First-principles data

| compound | symmetry | method | formation energy from the elements [eV/atom] |
|---|---|---|---|
| Ti6C2O | P42/mnm | r²SCAN+D3(BJ)-ATM | -1.23 |
| MgScZr | I4mm | LDA | -0.05 |